DFT (r2SCAN) predicts that LuInZr<sub>2</sub>N<sub>2</sub> (P6<sub>3</sub>/mmc, no. 194) has a cell volume of 192.5 Å³ and a number of formula units Z of 2. DFT (r2SCAN) predicts that V<sub>2</sub>Ni<sub>4</sub>Pt<sub>3</sub> (C2/m, no. 12) has a cell volume of 226.4 Å³ and a number of formula units Z of 2. r2SCAN+rVV10 gives Sr2ZrO4 (Cmce) a cell volume (28 atoms) of 427.8 Å³. DFT (PBEsol) predicts that Ti<sub>3</sub>HfCu<sub>2</sub> (P4/mmm, no. 123) has a cell volume (6 atoms) of 93.94 Å³ and a volume per atom of 15.66 Å³. PET-MAD-S 1.6 (machine-learned potential) predicts that CsCl-type LaZn (Pm-3m) has a cell volume (Z = 1) of 52.45 Å³. r2SCAN+rVV10 gives Bi11In20OsSe48 (P1) a cell volume of 2258 Å³ and a number of atoms in the cell of 80. DFT (PBEsol) gives Y<sub>4</sub>CSn<sub>2</sub> (I4/mmm, no. 139) a cell volume (Z = 2) of 353.7 Å³. PET-OMat-S (machine-learned potential) gives CaHfPt<sub>2</sub> (P4/mmm, no. 123) a cell volume (Z = 1) of 81.43 Å³. DFT (PBEsol) predicts that La<sub>6</sub>P<sub>2</sub>SeS<sub>3</sub> (C2, no. 5) has a cell volume of 616.4 Å³, a number of formula units Z of 2 and a volume per atom of 25.68 Å³. DFT (r2SCAN) predicts that SrPdCuSn2 (I-4m2) has a cell volume (Z = 2) of 232.4 Å³ and a volume per atom of 23.24 Å³. DFT (PBEsol) gives CaLa2RhO6 (R-3) a cell volume (hexagonal axes, Z = 3) of 400.8 Å³. SevenNet-l3i5 (machine-learned potential) gives NbWMo<sub>4</sub> (Cmmm, no. 65) a cell volume (12 atoms) of 195.5 Å³. DFT (PBEsol) predicts that Ir<sub>2</sub>Ni<sub>3</sub> (I4/mmm, no. 139) has a cell volume of 119.5 Å³ and a number of formula units Z of 2. DFT (r2SCAN) gives Li<sub>5</sub>YS<sub>4</sub> (P2/m, no. 10) a cell volume of 174.4 Å³ and a number of atoms in the cell of 10. DFT (r2SCAN) gives CaB<sub>2</sub>C<sub>6</sub> (Amm2, no. 38) a cell volume (18 atoms) of 206.1 Å³. MACE-MPA-0 (machine-learned potential) predicts that HfFeRhTl (F-43m) has a cell volume (16 atoms) of 266.4 Å³. SevenNet-l3i5 (machine-learned potential) gives CdZn<sub>2</sub>In<sub>2</sub>O<sub>6</sub> (R3m, no. 160) a cell volume (hexagonal axes, 33 atoms) of 463.0 Å³. DFT (PBEsol) predicts that BaCaTi<sub>2</sub>O<sub>6</sub> (Fm-3m, no. 225) has a cell volume of 481.8 Å³, a number of atoms in the cell of 40 and a volume per atom of 12.05 Å³. DFT (PBEsol) predicts that TiWAl (I4mm, no. 107) has a cell volume (6 atoms) of 93.37 Å³. MACE-MPA-0 (machine-learned potential) predicts that bismuth(III) oxide (R-3c, no. 167) has a cell volume (hexagonal axes) of 510.1 Å³ and a number of formula units Z of 6. DFT (r2SCAN) predicts that TiNbMn3Fe (P63mc) has a cell volume (12 atoms) of 162.0 Å³. AM05 gives La<sub>2</sub>CoNiO<sub>6</sub> (R-3, no. 148) (remark: doubtful) a cell volume (hexagonal axes, Z = 3) of 329.4 Å³ and a volume per atom of 10.98 Å³. WC predicts that CaPb<sub>2</sub>SnTe<sub>4</sub> (P2/m, no. 10) has a cell volume of 259.3 Å³, a number of formula units Z of 1 and a volume per atom of 32.42 Å³. Stillinger-Weber (force field) gives Zn<sub>2</sub>TeSe (I-42d, no. 122) a cell volume of 409.9 Å³, a number of formula units Z of 4 and a volume per atom of 25.62 Å³. DFT (PBEsol) gives Sn<sub>2</sub>SiGeO<sub>8</sub> (I-4m2, no. 119) a cell volume (24 atoms) of 266.3 Å³. DFT (PBE) predicts that hcp Li (P63/mmc) has a cell volume of 39.55 Å³, a number of atoms in the cell of 2 and a volume per atom of 19.77 Å³. DFT (r2SCAN) predicts that BeZnSi<sub>2</sub>As<sub>4</sub> (C2, no. 5) has a cell volume of 970.0 Å³ and a number of atoms in the cell of 48. DFT (LDA) predicts that KZnP (P-6m2, no. 187) has a cell volume of 68.97 Å³ and a number of formula units Z of 1. MACE-MPA-0+D3(BJ) (machine-learned potential) predicts that Ba2Ag2Te2Se (C2/m) has a cell volume of 463.2 Å³ and a number of atoms in the cell of 14. r2SCAN-L gives Sr<sub>5</sub>La (P4/mmm, no. 123) a cell volume (Z = 1) of 307.6 Å³. revPBE+D3 predicts that BaTm<sub>2</sub>ZnO<sub>5</sub> (Pnma, no. 62) has a cell volume of 482.4 Å³ and a number of atoms in the cell of 36. TM gives ScWO<sub>4</sub> (Cmmm, no. 65) a cell volume (Z = 2) of 141.2 Å³.